Calculated properties

compound  symmetry  theory  permittivity at 633 nm (ε1)  permittivity at 633 nm (ε2)
GaInSr<sub>2</sub>N  #11  r2SCAN+rVV10  6.2  7.8